{"formula": "La₂Pd₃ZnGa₄", "sg": "P-4m2, #115", "xc": "r2SCAN", "magnitude of e²qQ/h at the Zn site [MHz]": 4.41, "highest NQR transition frequency for Zn [MHz]": 1.32}
{"formula": "lisiguangite (BiCuPtS₃)", "case": "Pt_Cu defect", "xc": "HSE06", "transition level ε(2+/+) measured from the VBM [eV]": 0.07, "transition level ε(2+/+) measured down from the CBM [eV]": 1.21, "transition level ε(+/0) measured from the VBM [eV]": 0.45, "transition level ε(+/0) measured down from the CBM [eV]": 0.83, "transition level ε(0/-) measured from the VBM [eV]": 0.73, "transition level ε(0/-) measured down from the CBM [eV]": 0.54}
{"formula": "MgHgS₂", "sg": "Cm, #8", "case": "(010) surface, MgHgS₂-terminated, with MgHgS₂ beneath, from the bulk band edges", "xc": "HSE06", "surface ionization potential (IP) [eV]": 6.41}
{"formula": "I4/m Ga₂Te₅(121) covered by P6₃/mmc Cr₂AlC(0001)", "xc": "r²SCAN+rVV10", "remark": "this method failed a lab check: work of separation", "work of separation [J/m^2]": 2.94}
{"formula": "FeCoB", "sg": "Fmmm, #69", "case": "(110) surface", "xc": "r2SCAN", "surface energy per unit area [J/m^2]": 2.64}
{"formula": "Mo₂Te₃Se", "sg": "P3m1, #156", "xc": "r²SCAN+rVV10", "per-atom electron population of the occupied Mo(4d) states": 5.4, "occupied Mo 4d band center relative to the valence band maximum [eV]": -2.58, "per-atom electron population of the occupied Te(5s) states": 1.8, "occupied Te 5s band center relative to the valence band maximum [eV]": -11.50, "per-atom electron population of the occupied Te(5p) states": 4.1, "occupied Te 5p band center relative to the valence band maximum [eV]": -3.29}
{"formula": "Y₃Mg₃CuGa₂", "sg": "P-62m, #189", "xc": "r2SCAN", "bulk modulus B0 [GPa]": 65}
{"formula": "PrFe4P12", "sg": "Im-3", "xc": "optB88-vdW", "heat of formation [eV atom⁻¹]": -0.61}
{"formula": "CaCN₂", "sg": "R-3m, #166", "case": "O_N defect", "xc": "r²SCAN with HSE06 band edges", "remark": "further charges may be stable", "number of singly occupied orbitals in the +1 charge state": 0.00, "number of singly occupied orbitals in the 0 charge state": 1, "number of singly occupied orbitals in the -1 charge state": 0.00}
{"formula": "RhIr6Pt", "sg": "P4/mmm", "xc": "r2SCAN", "density of states at the Fermi level with spin-orbit coupling [per eV per atom]": 1.07, "SOC-corrected cohesive energy [eV atom⁻¹]": 6.06}
{"formula": "Ta₂O₃(SeO₄)₂", "sg": "R-3m, #166", "xc": "r²SCAN+rVV10", "layer thickness z_max − z_min from atomic coordinates [angstrom]": 9.07, "layer strain upon isolation from the bulk [%]": 0.0, "bulk interlayer spacing [angstrom]": 8.30, "shortest interatomic distance between layers [angstrom]": 3.10}
{"formula": "Sc₃Zr₃PdTe₂", "sg": "P-62m, #189", "xc": "r2SCAN", "density of states at the Fermi level with spin-orbit coupling [per eV per atom]": 0.70}
{"formula": "Be₂Hg₄TeSe₅", "sg": "Cm, #8", "case": "-3% biaxial strain in the (001) plane", "xc": "r2SCAN", "calculated Eg^dir [eV]": 0.498}
{"formula": "HfZr₃Sn₂C₂", "sg": "P3m1, #156", "xc": "r2SCAN", "per-atom electron population of the occupied Hf(5d) states": 3.0, "per-atom electron population of the occupied Zr(4d) states": 3.0, "centroid of the occupied Zr 4d PDOS (EF = 0) [eV]": -2.84, "per-atom electron population of the occupied Sn(5s) states": 1.4, "centroid of the occupied Sn 5s PDOS (EF = 0) [eV]": -7.71, "per-atom electron population of the occupied Sn(5p) states": 2.8}
{"formula": "LiTcF5", "sg": "C2/c", "xc": "r2SCAN", "energy above the convex hull [meV/atom]": 19, "E_coh [eV atom⁻¹]": 4.40, "ρ_calc [g/cc]": 3.48}
{"formula": "Hg₄Te₃S", "sg": "R3m, #160", "xc": "r²SCAN+rVV10", "solar absorptance αs (opaque) [%]": 66, "T_vis of a 10 nm film [%]": 39, "spectral width of the indefinite-permittivity range [eV]": 0.00, "interband ε2 averaged over 800–2500 nm": 4.4}
{"formula": "Zr₂Cu₄As₅", "sg": "I4/mmm, #139", "xc": "r2SCAN", "mean Bader atomic volume of zirconium [Å^3]": 14.1, "mean Bader atomic volume of copper [Å^3]": 12.7, "mean Bader atomic volume of arsenic [Å^3]": 20.3}
{"formula": "Ag4In3Sn", "sg": "Pmm2", "xc": "r2SCAN", "elastic stiffness C44 [GPa]": 18.3, "elastic stiffness C55 [GPa]": 7.0, "elastic stiffness C66 [GPa]": 25.9}
{"formula": "Sc2Co3Pt", "sg": "P63/mmc", "xc": "r2SCAN", "average net Bader charge per Sc atom [e]": 1.54, "average net Bader charge per Co atom [e]": -0.46, "average net Bader charge per Pt atom [e]": -1.69}
{"formula": "Mg₂HfGa₅", "sg": "I4/mmm, #139", "case": "(100) surface, 4.0 Å film", "xc": "PBEsol", "average DOS within approximately ±0.2 eV of the Fermi level [states/eV per atom]": 0.654}
{"formula": "NbCu₂Al", "sg": "P4/mmm, #123", "xc": "AM05", "average volume per atom [A^3/atom]": 13.7}
{"formula": "AgCdInSe₃", "sg": "Cm, #8", "xc": "r²SCAN+rVV10", "average electron effective mass [m0]": 0.07}
{"formula": "Cu₂CdSnS₂Te₂", "sg": "Fmm2, #42", "xc": "HSE06", "calculated Eg [eV]": 0.55}
{"formula": "Tl₂Ba₂USe₆", "sg": "C2/m, #12", "xc": "r²SCAN+rVV10", "mean Bader atomic volume of thallium [Å^3]": 33.1, "mean Bader atomic volume of barium [Å^3]": 28.7, "mean Bader atomic volume of uranium [Å^3]": 18.9, "mean Bader atomic volume of selenium [Å^3]": 38.2}
{"formula": "Li₇Ge₂", "sg": "Cmmm, #65", "case": "(110) surface, Li-terminated, with Li and Ge beneath and, on the other side, Li-terminated, with Ge and Li beneath", "xc": "r2SCAN", "averaged surface energy E_surf [J/m^2]": 0.58, "half the trace of the mean surface stress tensor (tensile positive) [N/m]": 1.0}
{"formula": "In₂B₂PAs₃", "sg": "Cm, #8", "xc": "r2SCAN", "unit-cell parameter a [angstrom]": 13.73, "cell length b [angstrom]": 3.756, "c lattice constant [angstrom]": 6.755, "ρ_calc [g/cc]": 5.343, "mean distance to the closest neighbouring atom [angstrom]": 2.215, "conventional-cell β [deg]": 115.2}
{"formula": "AgVP₂S₆", "sg": "P2/c, #13", "case": "(110) surface, terminated by half a layer of S, with S, Ag, P, half a layer of S and S beneath, from the bulk band edges", "xc": "HSE06", "surface ionization potential (IP) [eV]": 6.44}
{"formula": "BaMgHF₃", "sg": "Cmcm, #63", "xc": "r2SCAN", "mean Bader atomic volume of barium [Å^3]": 23.6, "mean Bader atomic volume of magnesium [Å^3]": 4.9, "mean Bader atomic volume of hydrogen [Å^3]": 12.4, "mean Bader atomic volume of fluorine [Å^3]": 14.6}
{"formula": "ZnBe₂Se₃", "sg": "Cc, #9", "case": "at 600 K", "xc": "r2SCAN", "a-axis κph within one 100 nm crystallite [W m⁻¹ K⁻¹]": 4.8, "intragranular κ_lat along the b axis (grain size 100 nm) [W m⁻¹ K⁻¹]": 4.2, "intragranular κ_lat along the c axis (grain size 100 nm) [W m⁻¹ K⁻¹]": 5.0}
{"formula": "Cs2AgAsI6", "sg": "Fm-3m", "xc": "r²SCAN+rVV10", "average net Bader charge per Cs atom [e]": 0.84, "average net Bader charge per Ag atom [e]": 0.40, "average net Bader charge per As atom [e]": 0.60, "average net Bader charge per I atom [e]": -0.45}
{"formula": "VAu7", "sg": "I4/mmm", "xc": "SevenNet-l3i5 (machine-learned potential)", "c44 [GPa]": 19.51, "ν_VRH": 0.436, "speed of sound (longitudinal, polycrystalline) [km s⁻¹]": 3.076, "polycrystalline shear wave velocity [km s⁻¹]": 1.038, "Debye temperature ΘD from the average sound velocity [K]": 135.0}
{"formula": "B₄C", "sg": "Cm, #8", "xc": "r2SCAN", "shear sound velocity [km s⁻¹]": 9.15, "Debye temperature [K]": 1545, "experimental value": "B4C (R-3m): transverse speed of sound 8.65 km/s (ceramic, hot pressed, 99.5% dense, ultrasonic), Debye temperature 1370 K (calorimetric)"}